First-principles data

hexagonal NaHf3N4 in P63/mmc, #194; r²SCAN; conventional cell volume (Z = 2): 197.8 Å³; volume per atom: 12.36 Å³
tetragonal Sn2TiO4 in P42/mbc, #135; MACE-MPA-0 (machine-learned potential); conventional cell volume (Z = 4): 440.1 Å³
RbHgSb in P63/mmc; r2SCAN+rVV10; conventional cell volume: 216.4 Å³; number of atoms in the cell: 6
cubic Sc3NbO in Pm-3m, #221; r²SCAN; conventional cell volume: 86.85 Å³; number of atoms in the cell: 5
monoclinic Cd7SSe3Te3 in Cm, #8; GGA-PBEsol; conventional cell volume: 676.8 Å³; number of formula units Z: 2; volume per atom: 24.17 Å³
ZrSnO4 in P21/c; GGA-PBEsol; conventional cell volume: 136.8 Å³; number of formula units Z: 2; volume per atom: 11.40 Å³
tetragonal BeSiSb2 in I-42d, #122; r²SCAN; conventional cell volume (Z = 4): 393.4 Å³; volume per atom: 24.59 Å³
rhombohedral CsCrTe2 in R-3m, #166; GGA-PBE; conventional cell volume (hexagonal axes): 396.7 Å³; number of atoms in the cell: 12
cubic Sc3AgN in Pm-3m, #221; PET-MAD-S 1.6 (machine-learned potential); conventional cell volume: 84.66 Å³; number of atoms in the cell: 5; volume per atom: 16.93 Å³
Sc3SbTe2 in R-3m; r2SCAN+rVV10; conventional cell volume (hexagonal axes): 455.4 Å³; number of formula units Z: 3
orthorhombic CsMg2Pb2As3 in Pmmm, #47; GGA-PBEsol; conventional cell volume: 243.1 Å³; number of atoms in the cell: 8
rhombohedral Ba2PtNi3 in R-3m, #166; HSE06; conventional cell volume (hexagonal axes): 335.7 Å³; number of formula units Z: 3
orthorhombic CsGeB3O7 in Pna21, #33; BEEF-vdW; conventional cell volume: 704.2 Å³; number of atoms in the cell: 48; volume per atom: 14.67 Å³
Sn5Ge3 in P-43m; r²SCAN; conventional cell volume: 243.3 Å³; number of atoms in the cell: 8; volume per atom: 30.42 Å³
Cs3Cr2Br9 in P63/mmc; r²SCAN; conventional cell volume (28 atoms): 956.8 Å³
cubic tellurium in Pm-3m, #221; r²SCAN (remark: doubtful: two programs disagree under PBEsol); conventional cell volume (1 atom): 32.36 Å³